At the r²SCAN level, AgScV$_{2}$O$_{7}$ [C2] (T/K = 300) shows a lattice thermal conductivity within one 100 nm grain (a) of 1.4 W/(m K), a lattice thermal conductivity within one 100 nm grain (b) of 1.0 W/(m K) and a lattice thermal conductivity within one 100 nm grain (c) of 1.6 W/(m K).
According to r²SCAN, Dy$_{3}$CuSiS$_{7}$ [P6$_{3}$] (T/K = 600) has a lattice thermal conductivity within one 100 nm grain (a) of 0.85 W/(m K), a lattice thermal conductivity within one 100 nm grain (b) of 0.85 W/(m K) and a lattice thermal conductivity within one 100 nm grain (c) of 1.1 W/(m K).